Simulation summary

At the r2SCAN+rVV10 level, In4Se3S (Pmn21) shows a principal EFG component V_zz at the S site of -9.67 ×10²¹ V/m², an electric field gradient asymmetry η at the sulfur nucleus of 0.45, a S quadrupolar coupling constant C_Q (absolute value) of 16.2 MHz and a highest nuclear quadrupole resonance frequency of sulfur of 8.38 MHz.

According to TM, ScCu2Ga (P4/mmm) has an E_f of -0.2 eV atom⁻¹.

According to DFT-r2SCAN, Li3Mn2ScSe6 (C2/m) has a saturation magnetization of 0.40 T and a spin polarisation P(E_F) of 100 %.

At the DFT-HSE06 level, CaMgZn2Al (I-4m2) (biaxial ε_∥ = +0.75%, (001) plane) shows a softest optical mode frequency at q = 0 (negative if unstable) of 102.1 cm^-1.

According to HSE06 + spin-orbit coupling, electrons as charge carriers in orthorhombic perovskite NaMgH3 has a Seebeck coefficient S at T = 900 K and doping concentration 1e+18 cm⁻³ of -640 μV K⁻¹, a Seebeck coefficient S at T = 900 K and doping concentration 1e+19 cm⁻³ of -444 μV K⁻¹, a Seebeck coefficient S at T = 900 K and doping concentration 1e+20 cm⁻³ of -265 μV K⁻¹ and a Seebeck coefficient S at T = 900 K and doping concentration 1e+21 cm⁻³ of -147 μV K⁻¹.

At the r2SCAN+rVV10 level, Ag2GeTe3 (Cmc21) shows a ΔE(VB1–VB2) of 0.00 eV.

According to DFT-r2SCAN, Fe4PdPt5 (P4/mmm) has a highest spin moment in any atom-centred sphere of 3.32 μB.

According to DFT (LDA), NbRhPb (F-43m) has an elastic modulus C44 of 58.01 GPa, an isotropic Poisson ratio (VRH) of 0.345, a longitudinal wave velocity of the polycrystalline aggregate of 4.672 km s⁻¹, a S-wave velocity of the polycrystalline material of 2.271 km s⁻¹ and a θ_D from the mean sound velocity of 281.3 K.

According to DFT-r2SCAN, BaIr2Sb2 (P21/m) has a volumetric mass density of 10.9 g/cm³.

According to r2SCAN+U, Sr3CoNb2O9 (C2/m) has a m_e* of 0.97 mₑ.

According to DFT-r2SCAN, BaInSn4 (F-43m) has a Sn 5s PDOS per atom integrated over occupied states of 1.6, a Sn 5s-band center vs. E_F (occupied states) of -6.83 eV, a Sn 5p PDOS per atom integrated over occupied states of 2.6 and a Sn 5p-band center vs. E_F (occupied states) of -2.94 eV.

According to DFT-r2SCAN, AgScSeS (R3m) (remark: signs depend on the cell's orientation) has a Pockels coefficient r22 of -2.54 pm/V, a Pockels coefficient r33 of 0.63 pm/V, a Pockels coefficient r51 of -0.27 pm/V and a Pockels coefficient r13 of -0.14 pm/V.

At the r2SCAN shifted to the HSE06 gap level, Pb2(CN2)Cl2 (C2/m) shows an E_onset (direct absorption, α = 1/μm) of 3.98 eV, a computed absorption onset energy minus bandgap of 0.74 eV, an E_onset (direct absorption, α = 10/μm) of 4.29 eV, a direct absorption coefficient at 589 nm of 0.00 per μm and an ideal solar conversion efficiency of a 0.5 micron thick PV cell without phonon-assisted absorption of 0.4 %.

At the DFT-r2SCAN level, PdPtSe2 (P-4m2) shows an average Bader charge of Pd of 0.21 e, an average Bader charge of Pt of 0.07 e and an average Bader charge of Se of -0.14 e.

At the DFT-r2SCAN level, LaMn6As4 (P-6m2) shows a La 5d contribution to N(E_F) in states per eV per La atom of 0.30, a La 4f contribution to N(E_F) in states per eV per La atom of 0.068, a Mn 3d contribution to N(E_F) in states per eV per Mn atom of 0.45, an As 4s contribution to N(E_F) in states per eV per As atom of 0.011 and an As 4p contribution to N(E_F) in states per eV per As atom of 0.11.

According to DFT-r2SCAN, Mg7Zr2 (P-31m) has a net magnetization of 0.3 μB/atom.